First-principles data

formula, space group, case, method, remark, result, experimental value
Hg(AsF6)Br, "P1, #1", -, r2SCAN+rVV10, -, highest phonon frequency 745 cm-1; highest longitudinal phonon frequency at gamma 745 cm-1, -
BiInSe3, "Cmc2_1, #36", -, r2SCAN+rVV10 shifted to the HSE06 gap, -, calculated onset above band gap 0.42 eV; onset of direct absorption at 10 per μm 2.26 eV; direct absorption at 589 nm 4.8 per μm; efficiency of an ideal solar cell 0.5 μm thick by direct absorption 17.8 %, -
Nb21S8(110)/Th(100), -, -, r2SCAN+rVV10, -, work of separation 3.02 J/m²; shortest distance across 2.63 Å; contact potential 0.0102 eV, -
CaTiF5, C2/c, -, r2SCAN+U, -, vibrational free energy (50 K) 50 meV/atom; vibrational free energy (100 K) 48 meV/atom; vibrational free energy (200 K) 35 meV/atom; vibrational free energy (298 K) 13 meV/atom; vibrational free energy (600 K) -93 meV/atom; vibrational free energy (1000 K) -290 meV/atom, -
BaCuNiGa, R3m, -, PBEsol, -, "density of states within about 0.2 eV of the Fermi level 0.707 states/eV per atom; mean Fermi velocity 4.211 10⁵ m/s; Drude plasma energy (mean over directions) 4.494 eV; Drude plasma energy (in the basal plane) 5.108 eV; Drude plasma energy (along c) 2.900 eV; resistivity times mean free path, ρλ (mean over directions) 12.39 10⁻¹⁶ Ω m²", -
ZrAuSn, Pnma, -, SCAN+rVV10, -, calculated band gap 0.00 eV, -
YNiIn4, Cmcm, -, r2SCAN, -, resistivity times mean free path along worst axis 32.8 ×10⁻¹⁶ Ω m², -
CuRhGeS4, Imma, at 600 K, r2SCAN, -, frequency below which heat is carried (50%) 52 cm-1; frequency below which heat is carried (90%) 127 cm-1, -
Pd2CuAl3, "P-3m1, #164", -, r2SCAN, -, wavelength (dip in reflectance) 620 nm; reflectance (dip in reflectance) 43 %, -
WPt2Cu, "P4/mmm, #123", -, TM, -, calculated band gap 0.00 eV, -
LiFe4CrO8, C2/m, -, r2SCAN+U, -, mean Bader basin volume (Li) 2.8 Å³; mean Bader basin volume (Fe) 8.4 Å³; mean Bader basin volume (Cr) 7.5 Å³; mean Bader basin volume (O) 12.4 Å³, -
La2Cu2O5, Pbam, -, r2SCAN+U, -, formation energy -2.45 eV per atom, -
α-V2O5, Pmmn, "Zn substituting for V, 1 in 8", r2SCAN+rVV10, -, calculated widest gap near the Fermi level 0.634 eV; calculated gap between filled and empty levels 0.000 eV, "undoped V2O5 (orthorhombic, Pmmn): optical gap 2.2 eV (single crystal, optical absorption edge)"
Cs2Pd3Se4, "Fmmm, #69", -, r2SCAN, -, calculated smallest direct gap 1.376 eV, -
Np2O2Cl5, "C2/m, #12", -, r2SCAN+U, -, states at the Fermi level per eV per atom of its element (Np 6d) 0.017; states at the Fermi level per eV per atom of its element (Np 5f) 0.33; states at the Fermi level per eV per atom of its element (O 2p) 0.058; states at the Fermi level per eV per atom of its element (Cl 3p) 0.024, -
Y2Cu2O2TeSe, "P4mm, #99", -, r2SCAN + spin-orbit coupling, -, "undoped Seebeck coefficient (a, 900 K) -48 μV/K; undoped Seebeck coefficient (c, 900 K) -820 μV/K", -
GeAsTe3, "P-31m, #162", -, r2SCAN+rVV10, -, bulk modulus 28 GPa, -
Ra2PdO3(001) surface, "Immm, #71", 13.5 Å film, HSE06, -, calculated band gap 1.59 eV, -
Li6Ce2UN6, "P-31m, #162", -, r2SCAN, -, field gradient Vzz (Li) -0.14 ×10²¹ V/m²; field gradient's asymmetry (Li) 0.63; quadrupole coupling size (Li) 0.133 MHz; highest NQR line (Li) 0.071 MHz; field gradient Vzz (N) 0.73 ×10²¹ V/m²; field gradient's asymmetry (N) 0.64, -
monolayer In2Se3-oct stacked on monolayer SnSb2Te4, -, -, r2SCAN+rVV10 with HSE06 band edges, "unreliable, as it has next to no gap", electron barrier from the lower sheet into the upper -0.774 eV, -
MgZnSe2, Pmn21, -, r2SCAN+rVV10 shifted to the HSE06 gap, -, onset of direct absorption at 1 per μm 3.06 eV; calculated onset above band gap 0.04 eV; onset of direct absorption at 10 per μm 4.10 eV; direct absorption at 589 nm 0.00 per μm; efficiency of an ideal solar cell 0.5 μm thick by direct absorption 3.9 %, -
HfTi2Pd2, "I4/mmm, #139", -, r2SCAN, "metallic, and in good metals electrons carry most of the heat", bulk over shear modulus 3.02; longitudinal sound speed 4.69 km/s; transverse sound speed 2.25 km/s; mean sound speed 2.53 km/s; Debye temperature 295 K; minimum lattice thermal conductivity 0.78 W/(m K), -
HgSnBiP, "I2_12_12_1, #24", -, PBEsol, -, bulk modulus 42 GPa, -
beta-PaH3(210) surface, -, "terminated by 2 H, with H beneath and, on the other side, terminated by 4 H, with PaH beneath", r2SCAN, -, mean surface energy 1.24 J/m²; mean tensile surface stress averaged over directions 0.9 N/m, -